Calculated properties

1. Fe5Co (space group Cmmm): r²SCAN cell volume V 138.6 Å³, number of atoms in the cell 12, volume per atom 11.55 Å³